Calculated properties

r²SCAN gives L12 CrPt$_3$ a total spin moment of 0.00 μB per formula unit.

r²SCAN gives Nb$_2$Co$_{12}$P$_7$ in P$\bar{6}$, No. 174 a magnetic moment per formula unit of 9.78 μB.

r²SCAN predicts that YF3 in P-3c1 has a total spin moment per formula unit of 0.00 μB.

r²SCAN predicts that trigonal Li₃LuSb₂ in P3̄m1 has a total magnetic moment of 0.00 μB/formula unit.